{"formula": "α-MgH2", "sg": "P42/mnm", "xc": "r²SCAN", "calculated density [g/cm³]": 1.46, "energy above the lowest-energy combination of other phases [meV atom⁻¹]": -269, "cohesive energy (E_coh) [eV atom⁻¹]": 2.39, "experiment": "density = 1.45 g/cm³ (tetragonal, 298 K), cohesive energy = 658.3 kJ/mol, or 2.274 eV per atom (298 K)"}
{"formula": "VBr3", "sg": "P63/mcm", "xc": "r2SCAN+rVV10", "calculated density [g/cm³]": 4.32, "energy above the lowest-energy combination of other phases [meV atom⁻¹]": 27, "cohesive energy (E_coh) [eV atom⁻¹]": 3.48, "experiment": "VBr3 (R-3): density = 4.2 g/cm³ (293 K, pyknometry), cohesive energy = 3.36 eV per atom (heats of formation)"}
{"formula": "ordered Ga0.5Al0.5N", "sg": "P4/mmm", "case": "+1.2% biaxial strain parallel to (001)", "xc": "PBEsol", "second-order elastic constant C33 [GPa]": 423.7, "second-order elastic constant C44 [GPa]": 254.7, "strain energy [meV atom⁻¹]": 3.175, "average in-plane normal stress (+ tensile, − compressive) [GPa]": 4.746, "Poisson's ratio from the Hill-averaged bulk and shear moduli": 0.198, "longitudinal wave velocity of the polycrystalline aggregate [km/s]": 9.032}
{"formula": "NiIn2Sn", "sg": "P-3m1", "xc": "r²SCAN", "magnetization M [μB/atom]": 0.0}